Computed values

| Compound | Space group | Method | Result |
|---|---|---|---|
| Rb2HfFBr5 | I4mm | MS1 | unit cell volume (Z = 2) 630.4 Å³ |
| ScZr2C3 | Immm | DFT-r2SCAN | unit-cell volume (12 atoms) 155.8 Å³ |
| tetragonal Ag6 Ca1 Sn2 | P4/mmm | SCAN+rVV10 | volume of the conventional unit cell (9 atoms) 187.7 Å³; volume per atom 20.86 Å³ |
| orthorhombic Ni3 W1 | Pmmn | HSE03 | cell volume 92.12 Å³; number of atoms in the cell 8 |
| SnPtGe | F-43m | AM05 | unit cell volume 242.1 Å³; number of formula units Z 4 |
| cubic Al6 Ba4 O12 Te1 | I-43m | DFT-r2SCAN | volume of the conventional unit cell (46 atoms) 886.9 Å³ |
| RbAuF6 | R-3m | DFT-HSE06 | unit cell volume (hexagonal axes, Z = 3) 417.9 Å³ |
| tetragonal Li3 Sn2 | I4/mmm | DFT-PBEsol | volume of the conventional unit cell 190.0 Å³; number of atoms in the cell 10 |
| tetragonal ordered Cd0.5Zn0.5GeAs2 | I-4 | DFT-HSE06 | unit cell volume 384.3 Å³; number of atoms in the cell 16 |
| karrooite (MgTi2O5) | - | BLYP | unit cell volume (Z = 4) 380.8 Å³ |
| monoclinic Al3 Ga1 Sb4 | Pm | DFT (LDA) | cell volume 225.5 Å³; number of formula units Z 1 |
| cubic Cl6 Cs2 Na1 Sm1 | Fm-3m | r2SCAN+rVV10 | cell volume (40 atoms) 1239 Å³ |
| monoclinic Fe2 Pd3 Pt4 | C2/m | SevenNet-0 (machine-learned potential) | volume of the conventional unit cell 265.0 Å³; number of formula units Z 2 |
| trigonal Al1 Ga1 In2 P4 | P3m1 | GFN1-xTB (tight binding) | cell volume 192.1 Å³; number of formula units Z 1 |
| rhombohedral Hf3 Rh4 | R-3 | DFT-r2SCAN | unit cell volume (hexagonal axes) 695.5 Å³; number of atoms in the cell 42 |
| orthorhombic Fe1 Zn2 | Cmcm | DFT-r2SCAN | volume of the conventional unit cell 156.6 Å³; number of atoms in the cell 12; volume per atom 13.05 Å³ |
| kyawthuite (BiSbO4) | C2/c | r2SCAN+D4 | unit-cell volume (24 atoms) 310.8 Å³ |
| cubic Mn8 N1 | Fm-3m | PET-OMat-S (machine-learned potential) | conventional cell volume (Z = 4) 382.7 Å³ |
| monoclinic Cu2 Ge1 S1 Te2 | Cm | DFT-r2SCAN | cell volume (12 atoms) 285.0 Å³ |
| monoclinic S5 Te1 W3 | Cm | r2SCAN+D3(BJ) | unit-cell volume 349.4 Å³; number of atoms in the cell 18 |
| zinc-blende InSb | F-43m | DFT-r2SCAN | cell volume 282.0 Å³; number of formula units Z 4; volume per atom 35.25 Å³ |
| trigonal Sb2 Sr1 Zn2 | P-3m1 | PW91 | unit cell volume 140.3 Å³; number of formula units Z 1 |
| Cd2AsCl | I-42d | DFT-HSE06 | volume of the unit cell 479.5 Å³; number of formula units Z 4 |
| triclinic Cs1 F6 Ga1 Sn1 | P1 | DFT-PBEsol | unit cell volume (9 atoms) 164.9 Å³; volume per atom 18.32 Å³ |
| cubic Li3 Pt1 | Fm-3m | DFT-PBE | volume of the conventional unit cell (16 atoms) 223.4 Å³ |
| monoclinic Bi1 Br4 Li1 | C2/m | PBE+D3(BJ) | unit-cell volume (12 atoms) 355.9 Å³ |
| tetragonal Br5 Cl1 Cs2 In1 Na1 | I4mm | r2SCAN+D3(BJ) | cell volume V (Z = 2) 663.1 Å³ |
| monoclinic Cr1 Nb1 O7 Y1 | P21/c | r2SCAN+rVV10 | unit cell volume 539.2 Å³; number of atoms in the cell 40 |
| tetragonal Bi2 Pd1 | I4/mmm | r2SCAN+D3(BJ) | conventional cell volume (Z = 2) 146.9 Å³ |
| trigonal Al1 Ge1 P1 | P3m1 | DFT-r2SCAN | volume of the conventional unit cell 128.2 Å³; number of atoms in the cell 6 |
| trigonal F1 H2 Na3 | P-3m1 | DFT-r2SCAN | conventional cell volume 78.60 Å³; number of formula units Z 1 |
| monoclinic Br4 Hg7 | P2/m | r2SCAN+D4 | cell volume V (Z = 1) 353.3 Å³ |